First-principles data

r²SCAN+rVV10 shifted to the HSE06 gap gives KTl2BiCl6 in R3, #146 a refractive index at 589 nm (across c) of 1.98 and a refractive index at 589 nm (along c) of 1.95. r²SCAN predicts that CaC2O4 in Pmna has a magnetic moment of 0.0 μB/atom. r²SCAN+rVV10 with HSE06 band edges gives cubic zirconia (111) deposited on monoclinic Ba2Bi2O5 (100) a valence offset (film less substrate) of -1.16 eV and a conduction offset (film less substrate) of 1.10 eV. r²SCAN predicts that Rb2Li14Pb3O14 in Immm, #71 has a gap slope with pressure of 61.6 meV/GPa, a calculated gap slope with log volume of -4.87 eV, a calculated least direct gap slope with log volume of -4.72 eV and a hydrostatic bulk modulus of 79.0 GPa. r²SCAN+rVV10 shifted to the HSE06 gap gives C8H6Br4 in P-1, #2 an onset of direct absorption at 1 per μm of 4.31 eV, a calculated onset above band gap of 0.11 eV, an onset of direct absorption at 10 per μm of 4.40 eV, a direct absorption at 589 nm of 0.00 per μm and an efficiency of an ideal solar cell 0.5 μm thick by direct absorption of 0.0 %. HSE06+SOC gives n-type carriers in Sr2LaNbO6 in P21/c, #14 a highest power factor over relaxation time (300 K) of 16 ×10¹⁰ W/(m K² s), a highest power factor over relaxation time (600 K) of 39 ×10¹⁰ W/(m K² s) and a highest power factor over relaxation time (900 K) of 55 ×10¹⁰ W/(m K² s). r²SCAN gives neutral tin on the nickel site (next to 6 Sn and 3 Y) in YNiSn in P31m, #157 (27-atom supercell) a mean outward shift of the defect site's first shell of neighbours of 0.146 Å and a largest shift of a host atom of 0.234 Å. r²SCAN+rVV10 predicts that RbTeS3 in P-1 has an electron mass (at 6° from b) of 0.32 m_e, an electron mass (at 9° from [10−1]) of 0.63 m_e and an electron mass (at 7° from [1−11]) of 2.7 m_e. r²SCAN+SOC gives n-type carriers in Y2GeTaN5 in Cmc21, #36 (remark: The undoped crystal's own electrons and holes change the coefficient by 10 μV/K or more up to 10¹⁹ per cm³ at 900 K, and the second set's often at heavier doping and lower temperature too. Those values hang on the gap, and on giving electrons and holes the same relaxation time. r2SCAN usually makes a gap too narrow. HSE06 gives these bands a gap of 1.14 eV) a Seebeck coefficient at 600 K (doping 1e+18 per cm³) of -497 μV/K, a Seebeck coefficient at 600 K (doping 1e+19 per cm³) of -310 μV/K and a Seebeck coefficient at 600 K (doping 1e+20 per cm³) of -138 μV/K. DD-RSH-CAM with spin-orbit coupling gives RbScTe2 in R-3m, #166 a calculated band gap of 1.7 eV. r²SCAN+U+rVV10 gives MnNbCl6 in C2/c, #15 an energy above hull of 41 meV/atom and a density of 3.02 g/cm³. r²SCAN+rVV10 gives a-Si-Al-O-N (cation ratio Si:Al = 60:40, N/(N+O) = 0.31) (remark: a learned potential made the glass) an electronic dielectric constant of 2.96 and a static dielectric constant of 6.81. r²SCAN with HSE06 band edges gives Eu on La's site in LaMg2NbN4 in Pmn21 (in the growth that favours it most) a formation energy with Fermi level at valence band top (charge 0) of 0.44 eV and a formation energy with Fermi level at valence band top (charge -1) of 2.51 eV. r²SCAN+U+rVV10 gives V3As2O9 in P4bm, #100 a vibrational free energy (50 K) of 74 meV/atom, a vibrational free energy (100 K) of 73 meV/atom, a vibrational free energy (200 K) of 65 meV/atom, a vibrational free energy (298 K) of 49 meV/atom, a vibrational free energy (600 K) of -32 meV/atom and a vibrational free energy (1000 K) of -193 meV/atom. GGA-PBEsol predicts that Cs2Rb2HgSb2 in R-3m, #166 ((0001) in-plane biaxial strain of -1%) has an electron effective mass of 0.27 m_e. r²SCAN+U+rVV10 gives V(BF4)2 in C2/m, #12 a formation energy of -3.0 eV/atom. r²SCAN+rVV10 gives ZnAuTe2 in I-42d, #122 a states at Fermi level with spin-orbit coupling of 0.62 per eV per atom. HSE gives FeMo2Se4 in P-1, #2 a calculated least direct gap of 0.98 eV and a calculated band gap with spin-orbit coupling of 0.93 eV. r²SCAN+SOC gives Ge2S3 in Pnma, #62 (remark: The undoped crystal's own electrons and holes change the coefficient by 10 μV/K or more up to 10¹⁹ per cm³ at 600 K and up to 10¹⁹ at 900 K, and the second set's often at heavier doping and lower temperature too. Those values, of which some even have their sign reversed, hang on the gap, and on giving electrons and holes the same relaxation time. r2SCAN usually makes a gap too narrow. HSE06 gives these bands a gap of 0.99 eV) a undoped Seebeck coefficient with scattering by density of states (300 K) of 435 μV/K, a undoped Seebeck coefficient with scattering by density of states (600 K) of 144 μV/K and a undoped Seebeck coefficient with scattering by density of states (900 K) of 62 μV/K. HSE gives Ca2TiVO6 in P21/c a calculated least direct gap of 2.18 eV. HSE06+SOC gives holes in the valence band of titanium trisulphide (TiS3) in P21/m, #11 a highest power factor over relaxation time (300 K) of 7.7 ×10¹⁰ W/(m K² s), a highest power factor over relaxation time (600 K) of 22 ×10¹⁰ W/(m K² s) and a highest power factor over relaxation time (900 K) of 39 ×10¹⁰ W/(m K² s). r²SCAN predicts that TaPt5 in C2/m, #12 (remark: without LO-TO splitting) has a highest zone-center phonon of 176 cm-1. In experiments on CdGeP2 (I-42d), the band gap is 1.72 eV (chalcopyrite, 300 K, direct, undoped). PBE0 gives cadmium germanium diphosphide chalcopyrite a calculated band gap of 2.3 eV. r²SCAN gives CsIrTeO6 in Imma an energy above hull of 3 meV/atom, a cohesive energy of 4.20 eV/atom, a density of 6.94 g/cm³ and a formation energy with spin-orbit coupling of -1.199 eV/atom.